Q: What does r²SCAN give for ZnIr2La2 [#127]?
A: The conventional cell volume is 226.6 Å³ and the number of atoms in the cell is 10.

Q: What does WC give for Ag2CaSe4 [#88]?
A: The unit cell volume is 664.1 Å³, the number of atoms in the cell is 28 and the volume per atom is 23.72 Å³.

Q: What does PET-MAD-S 1.6+D3(BJ) (machine-learned potential) give for SnSr2Br8 [#12]?
A: The unit cell volume is 724.2 Å³ and the number of atoms in the cell is 22.

Task: estimate the r²SCAN result for NiMnTe2 [P-3m1].
Answer: cell volume V (4 atoms) 86.84 Å³

Task: estimate the r²SCAN result for Mg4SeTe3 [#6].
Answer: volume of the conventional unit cell 254.3 Å³ and number of formula units Z 1

Task: estimate the GFN1-xTB (tight binding) result for Co3IrSi4 [#146].
Answer: conventional cell volume (hexagonal axes) 296.8 Å³ and number of atoms in the cell 24

Task: estimate the PBE result for RuSeTe [#31].
Answer: cell volume 125.7 Å³ and number of atoms in the cell 6

Task: estimate the r²SCAN result for SnLaSbO6 [#162].
Answer: cell volume V (Z = 2) 260.9 Å³

Task: estimate the r²SCAN result for ZnIrNbMg [#216].
Answer: volume of the conventional unit cell (16 atoms) 249.8 Å³

Q: What does r2SCAN+U give for MoWMgO4 [#46]?
A: The volume of the unit cell is 335.7 Å³, the number of formula units Z is 4 and the volume per atom is 11.99 Å³.

Q: What does LDA give for Al3Ir4Fe [#123]?
A: The unit-cell volume (Z = 1) is 105.0 Å³.

Q: What does LAK give for ordered Ca0.5Sr0.5RuO3 [#225]?
A: The cell volume V (40 atoms) is 498.3 Å³.